First-principles data

DFT-HSE06 predicts that La3ThW6O24 in P-1, #2 has a theoretical band gap including spin-orbit coupling of 2.23 eV, a mass density of 6.92 g/cm3 and a formation energy with respect to competing phases of 31 meV atom⁻¹.